Simulation summary

At the DFT-r2SCAN level, Ba4GeSiS8 in Pmc21, #26 shows a powder d_eff of 0.71 pm/V, a largest nonlinear optical coefficient d with fundamental and second harmonic polarised in the same direction of 1.07 pm/V and a Miller's delta of 0.012 pm/V. According to DFT-r2SCAN, CoRuAlGe in F-43m, #216 has a shortest Co–Al distance of 2.53 Å, a shortest Co–Ge distance of 2.53 Å and a shortest Ru–Al distance of 2.53 Å. According to r2SCAN+rVV10, Ba6Bi2AsSe in P21/c has a shortest Ba–As distance of 3.16 Å, a shortest Ba–Se distance of 3.21 Å and a shortest Ba–Bi distance of 3.55 Å. According to DFT-r2SCAN, VCoNi2 in I-4m2, #119 has an unscreened Drude ħω_p of 3.94 eV, a lowest bare plasma energy over all polarisations of 3.80 eV, a lowest plasmon energy of 12.48 eV, a solar absorptance α_s (opaque) of 35 %, a T_lum (film thickness 10 nm) of 9 % and a hyperbolic bandwidth of 0.00 eV. At the r2SCAN+rVV10 level, the (101) surface of tetragonal InTe in I4/mcm (ending in Te over 2 In) shows a surface energy γ of 0.50 J/m². At the DFT-PBEsol level, a FeBi2HfO6(010) slab in P21/c, #14 (6.0 Å film) shows a total magnetic moment per atom of 0.40 Bohr magnetons per atom. According to DFT-r2SCAN, CaScSe2 in R-3m, #166 has a ħω_p of 3.94 eV, a root mean square (RMS) electron velocity on the Fermi surface of 5.32 ×10⁵ m/s, an electrical resistivity times electron MFP of 17.6 ×10⁻¹⁶ Ω m², a lowest free-carrier plasma energy of 3.17 eV, a max. plasma freq. of 4.27 eV and a product of bulk resistivity and mean free path (ρ_0λ) along the optimal axis of 15.1 ×10⁻¹⁶ Ω m². At the DFT-r2SCAN level, CaCd2Al in Cmcm shows a total magnetic moment per atom of 0.00 Bohr magnetons per atom. At the DFT-r2SCAN level, La2RhIr3Si4 in P-4m2, #115 shows an EFG tensor eigenvalue V_zz for La of 6.05 ×10²¹ V/m², an asymmetry parameter of the electric field gradient at La of 0.24, an unsigned quadrupole coupling constant (QCC) of La of 30.2 MHz, a maximum lanthanum nuclear quadrupole resonance (NQR) frequency of 6.43 MHz and an asymmetry parameter of the electric field gradient at Rh of 0.00. At the r2SCAN+rVV10 with HSE06 band edges level, F(S) in aluminum thiophosphate (AlPS4) in P-42c, #112 shows a zero-phonon line energy E_ZPL for capture of a hole by the defect with charge -1 of 1.95 eV, a lattice relaxation energy for hole capture by the -1 charge state of 0.91 eV, a mean energy of the phonons coupled to hole capture by a centre of charge -1 of 32 meV, a S (Huang–Rhys, lower bound) for h⁺ capture at q = -1 of 28.8, a classical barrier height E_b for nonradiative h⁺ capture at q = -1 of 0.30 eV and a luminescence band maximum for radiative capture of a hole by the defect with charge -1 of 1.04 eV. According to r2SCAN+U, CaMn(SeO4)2 in I-4m2, #119 has an energy above hull (E_hull) of 65 meV per atom and a crystallographic density D_x of 4.05 g/cm3. At the PET-OMat-S (machine-learned potential) level, Ti2NbSi2 in P4/mbm, #127 shows a bulk elastic modulus of 155 GPa. At the DFT-r2SCAN level, Nb2W3Mo4 in P-3m1, #164 shows a density of states at the Fermi energy of 0.43 per eV per atom. At the r2SCAN with HSE06 band edges level, Rh in contact with 3C-SiC (100) (remark: this method failed its lab check) shows a Schottky barrier height for electrons of 0.86 eV and a Schottky barrier height for holes of 1.36 eV. According to DFT-r2SCAN, amorphous 60Al2O3·30.5La2O3·9.5SiO2 (remark: a learned potential made the glass) has a static dielectric constant ε_0 of 13.274. According to PBE0, Ba4CaPdSi8B4O28 in Fmm2 has a total magnetic moment per atom of 0.00 Bohr magnetons per atom. According to HSEsol, the (11-20) surface of LaIrZn in P-6m2 (8.6 Å film) has a DOS within ~0.2 eV of E_F of 0.384 states/eV per atom. According to DFT-r2SCAN, ε-tricobalt nitride (remark: metallic, and in good metals electrons carry most of the heat) has a K/G of 2.12, a longitudinal sound velocity of 6.35 km/s, a v_t of 3.42 km/s, a mean sound velocity v_m of 3.82 km/s, a Debye characteristic temperature of 533 K and a minimum phonon thermal conductivity of 1.6 W m⁻¹ K⁻¹. According to r2SCAN+rVV10, Co2Si (001) [Pnma] on a ZnTe (110) [F-43m] substrate has a shortest film–substrate distance of 2.41 Å and a dipole potential step across the interface of 0.390 eV. At the DFT-r2SCAN level, the 121Sb Mössbauer effect in Sc6Sb2AsSe3 in C2/m, #12 shows a δ(Sb) relative to InSb of 1.50 mm/s, an e²qQ for Sb of 0.41 mm/s, an EFG tensor eigenvalue V_zz for Sb of -0.94 ×10²¹ V/m² and an asymmetry parameter of the electric field gradient at Sb of 0.15. At the DFT-r2SCAN level, ScMgAu4Al2 in R-3m, #166 shows a Sc 3d orbital occupancy per atom of 2.0, a band center ε_3d − E_F of occupied Sc states of -2.66 eV, an Au 5d orbital occupancy per atom of 9.7, a band center ε_5d − E_F of occupied Au states of -5.41 eV, an Al 3p orbital occupancy per atom of 2.8 and a band center ε_3p − E_F of occupied Al states of -3.85 eV. According to r2SCAN+rVV10, In6GaBi4 in P-6m2 has a shortest In–Ga distance of 3.07 Å and a shortest In–Bi distance of 3.09 Å. According to DFT-r2SCAN, VCoNiGa in I-4m2, #119 has a PDOS(E_F) of vanadium 3d orbitals per eV per atom of V of 2.24, a PDOS(E_F) of cobalt 3d orbitals per eV per atom of Co of 0.31, a PDOS(E_F) of nickel 3d orbitals per eV per atom of Ni of 0.32, a PDOS(E_F) of gallium 4s orbitals per eV per atom of Ga of 0.011 and a PDOS(E_F) of gallium 4p orbitals per eV per atom of Ga of 0.089. At the r2SCAN+U level, Na5Li4Ti5O14 in P1, #1 shows a mean atoms-in-molecules (AIM) charge on Na of 0.86 e, a mean atoms-in-molecules (AIM) charge on Li of 0.90 e, a mean atoms-in-molecules (AIM) charge on Ti of 2.28 e and a mean atoms-in-molecules (AIM) charge on O of -1.38 e. At the r2SCAN+rVV10 level, C14H17ClN2 in P-1 shows a formation enthalpy of -0.09 eV/atom. According to vdW-DF-cx, PdGeSi in I4mm, #107 has a DOS within ~0.2 eV of E_F of 0.478 states/eV per atom and a ⟨v_F⟩ of 8.164 10⁵ m/s. According to DFT-r2SCAN, RuAl6 in Cmcm has an axial strain ε_a (%) at a volume strain of 1% of 0.28, a Δb/b (%) per 1% ΔV/V of 0.33 and a percent c-axis strain at 1% volumetric strain of 0.39. According to r2SCAN+SOC, Ba2MgAsP in Cmc21, #36 (remark: The undoped crystal's own electrons and holes change the coefficient by 10 μV/K or more up to 10¹⁸ per cm³ at 900 K, and the second set's often at heavier doping and lower temperature too. Those values hang on the gap, and on giving electrons and holes the same relaxation time. r2SCAN usually makes a gap too narrow. HSE06 gives these bands a gap of 1.37 eV) has an intrinsic Seebeck coefficient at 600 K of -303 μV/K and an intrinsic Seebeck coefficient at 900 K of -269 μV/K. According to DFT-r2SCAN, La2Ir4InSn3 in P-4m2 has a density of states at the Fermi energy of 0.66 per eV per atom. According to DFT-r2SCAN, YTiCo in P4/nmm, #129 has a formation enthalpy of -0.12 eV/atom. At the MACE-MPA-0 (machine-learned potential) level, tricalcium silicate (Ca3SiO5) in I4/mcm, #140 (remark: without LO-TO splitting) shows a highest phonon wavenumber at q = 0 (without LO–TO splitting) of 945 1/cm. At the r2SCAN+SOC level, YInI4 in C2/m, #12 shows a valence-band spin-splitting energy of 0.00 meV, a valence-band spin-splitting constant of 0.00 eV Å, a conduction-electron spin splitting of 0.00 meV and a coefficient α of the linear-in-k spin splitting in the conduction band of 0.00 eV Å.